Computed values

r2SCAN+U+rVV10 gives monoclinic NiO₂ (C2/m, No. 12) a minimum energy separation to the next conduction band for states near the CBM of 0.07 eV, a minimum directional electron effective mass of 0.95 m_0, a largest principal value of the conduction-band effective mass tensor of 1.57 m_0, an energy of the lowest opposite-spin conduction state above the conduction band minimum of 0.00 eV, a CB to CB+1 separation ΔE at the CBM k-point of 0.31 eV and a minimum splitting between the top two valence bands near the VBM of 0.39 eV.